[DFT-PBEsol] Li3CuF6 (R3): unit cell volume (hexagonal axes, Z = 3) = 288.7 Å³
[PBE+D3(BJ)] YTaBr7Cl (P1): unit cell volume (Z = 1) = 321.4 Å³
[DFT-r2SCAN] YTaO4 (P21/c): unit cell volume (12 atoms) = 157.4 Å³
[DFT-r2SCAN] Zr4Pt2N (Fd-3m): unit cell volume (Z = 16) = 1960 Å³, volume per atom = 17.50 Å³
[DFT-r2SCAN] NaSr2Co8Al6Si2 (P4/mmm): unit cell volume = 310.8 Å³, number of atoms in the cell = 19, volume per atom = 16.36 Å³
[MACE-MPA-0 (machine-learned potential)] KScZr2O6 (Pmm2): unit cell volume (Z = 1) = 148.2 Å³
[DFT-r2SCAN] Y3ScBi4O12 (Pm): unit cell volume = 302.8 Å³, number of atoms in the cell = 20
[DFT-r2SCAN] TiCrN (P4/nmm): unit cell volume = 61.68 Å³, number of formula units Z = 2